First-principles data

| Formula | Symmetry | System | Method | Remark | Result |
|---|---|---|---|---|---|
| Cu<sub>3</sub>Ge (copper germanide) | I4/mmm, #139 | - | DFT (r2SCAN) | - | density of electronic states at ε<sub>F</sub> 0.26 per eV per atom |
| CsFeF<sub>4</sub> (cesium iron fluoride) | P4/nmm, #129 | - | r2SCAN+U | - | atomic volume 16.6 Å^3/atom |
| HgIn2PaI6 | R3 | - | r2SCAN+rVV10 | - | minimum Pa–I interatomic distance 3.02 Å; minimum Hg–In interatomic distance 3.34 Å; minimum In–I interatomic distance 3.36 Å |
| Ca<sub>5</sub>P<sub>8</sub> (calcium phosphide) | C2/m, #12 | electrons in the conduction band | HSE06 with spin–orbit coupling | - | S (300 K, doping 1e+18 cm⁻³) -533 μV/K; S (300 K, doping 1e+19 cm⁻³) -338 μV/K; S (300 K, doping 1e+20 cm⁻³) -164 μV/K; S (300 K, doping 1e+21 cm⁻³) -36 μV/K |
| Sc<sub>5</sub>ZrAu<sub>6</sub> intermetallic | Immm, #71 | - | DFT (r2SCAN) | - | avg. Bader charge (Sc) 1.64 e; avg. Bader charge (Zr) 1.38 e; avg. Bader charge (Au) -1.60 e |
| RbSmO<sub>2</sub> (rubidium samarium oxide) | R-3m, #166 | for T = 300 K | DFT (r2SCAN) | - | 3rd-order/2nd-order force ratio in percent for thermal displacements with classical statistics 20; percent 4-phonon contribution to τ⁻¹ of heat-carrying phonons 14; coherences' conductivity κ<sub>C</sub> as a percentage of total lattice thermal conductivity 2 |
| Ba<sub>6</sub>Bi<sub>3</sub>O<sub>2</sub> (barium bismuth oxide) | I4/mmm, #139 | - | r2SCAN+rVV10 | - | density of states at the Fermi level with spin-orbit coupling 0.36 per eV per atom |
| CaTa<sub>4</sub>O<sub>11</sub>(10-12) on top of ZnGeN<sub>2</sub>(100) | - | - | r2SCAN+rVV10 with HSE06 band edges | - | ΔE<sub>v</sub> (CaTa<sub>4</sub>O<sub>11</sub> relative to ZnGeN<sub>2</sub>) -1.36 eV; ΔE<sub>c</sub> (CaTa<sub>4</sub>O<sub>11</sub> relative to ZnGeN<sub>2</sub>) 0.33 eV |
| Co3RuIr4 | P4/mmm | - | DFT (r2SCAN) | - | total magnetic moment per atom 0.28 μ_B/atom |
| Li<sub>6</sub>ZnO<sub>4</sub> (lithium zinc oxide) | P4<sub>2</sub>/nmc, #137 | - | DFT (r2SCAN) | - | one-dimensional r.m.s. amplitude of vibration of lithium atoms at 298 K 0.100 Å; one-dimensional r.m.s. amplitude of vibration of zinc atoms at 298 K 0.076 Å; one-dimensional r.m.s. amplitude of vibration of oxygen atoms at 298 K 0.077 Å |
| CrV<sub>3</sub>S<sub>8</sub> (chromium vanadium sulfide) | P-6m2, #187 | - | r2SCAN+rVV10 | - | bulk modulus 49 GPa |
| YbNi<sub>2</sub>Si<sub>2</sub> (ytterbium nickel silicide) | I4/mmm, #139 | +1.5% (100) biaxial strain | MACE-MPA-0 (machine-learned potential) | - | strain energy E<sub>s</sub> 4.441 meV atom⁻¹; mean biaxial stress (tension positive) 3.045 GPa |
| BaTiO<sub>3</sub> (barium titanium oxide) | Amm2, #38 | neutral titanium-on-barium antisite defect, pure-element reservoirs, 30-atom supercell | DFT-PBEsol | doubtful | ΔE<sub>f</sub> 3.18 eV |
| Cu<sub>2</sub>ScInO<sub>4</sub> (copper scandium indium oxide) | P-3m1, #164 | copper monovacancy, defect formation energy minimized over growth conditions | r2SCAN with HSE06 band edges | - | formation energy at the VBM for charge state 0 2.03 eV; formation energy at the VBM for charge state -1 2.08 eV |
| Cs<sub>4</sub>ZnP<sub>2</sub> (cesium zinc phosphide) | R-3m, #166 | - | r2SCAN+rVV10 | - | in-plane (ab) hole effective mass 1.6 m0; hole eff. mass (c direction) 1.4 m0 |
| Sr<sub>3</sub>YB<sub>3</sub>O<sub>9</sub> | R-3, #148 | - | DFT (r2SCAN) | - | vib. free energy (50 K) 86 meV atom⁻¹; vib. free energy (100 K) 84 meV atom⁻¹; vib. free energy (200 K) 73 meV atom⁻¹; vib. free energy (298 K) 56 meV atom⁻¹; vib. free energy (600 K) -30 meV atom⁻¹; vib. free energy (1000 K) -195 meV atom⁻¹ |